We ran r²SCAN on CaZn<sub>2</sub>Sb<sub>2</sub> [P-3m1, trigonal] and found that its unit cell volume is 127.4 Å³ and its number of atoms in the cell is 5.

We ran r²SCAN on Ca<sub>3</sub>NbO<sub>5</sub> [P2<sub>1</sub>, monoclinic] and found that its unit cell volume (Z = 4) is 468.7 Å³.

When Bi2TaNbO8 [P2] is calculated with GGA-PBEsol, the unit cell volume is 157.4 Å³, the number of atoms in the cell is 12 and the volume per atom is 13.11 Å³.

We ran SevenNet-0 (machine-learned potential) on Sr<sub>3</sub>Ga<sub>3</sub>Si<sub>2</sub>SbO<sub>14</sub> [P321, trigonal] and found that its unit cell volume is 313.4 Å³, its number of formula units Z is 1 and its volume per atom is 13.63 Å³.